Calculated properties

formula & symmetry & theory & result \\
\hline
SnZrSSe$_3$ & P3m1 & PET-MAD-S 1.6+D3(BJ) (machine-learned potential) & cell volume (Z = 1) 151.0 Å³ \\
CrZnAl2 & I-4m2 & optPBE-vdW & cell volume 111.0 Å³; number of atoms in the cell 8 \\
Sc2Ni2Au & P4/mbm & DFT-r2SCAN & cell volume (Z = 2) 159.8 Å³ \\
HfMnCoGe & F-43m & DFT-HSE06 & cell volume 211.9 Å³; number of formula units Z 4 \\
GaAl$_2$BN$_4$ & P-6m2 & PBE+D3(BJ) & cell volume 96.01 Å³; number of formula units Z 1 \\
HfSi2 & Fddd & DFT-PBE & cell volume 390.7 Å³; number of formula units Z 8 \\
gold(I) sulfide & Pn-3m & DFT-PBEsol & cell volume 143.5 Å³; number of formula units Z 2; volume per atom 23.92 Å³ \\
BaNiF$_5$ & P2$_1$2$_1$2$_1$ & r2SCAN+U & cell volume 379.1 Å³; number of atoms in the cell 28 \\